First-principles data

DFT-r2SCAN predicts that Zr3IrZn2 (P-3m1) has a lightness (L*) of 79, an a* coordinate in CIELAB color space of -3, a b* of 10 and a C*_ab of 10.

r²SCAN+rVV10 predicts that MnPt(001) (P4/mmm) on a CaSe(100) (Fm-3m) substrate (remark: this method failed a lab check: work of separation) has a work of separation W_sep of 1.36 J m-2.

rVV10 predicts that CSe2 (Pa-3) has an atomic volume of 28.9 A^3/atom.

DFT-r2SCAN gives the HfRu3B (100) surface (Pm-3m) a surface energy γ of 2.80 J m-2.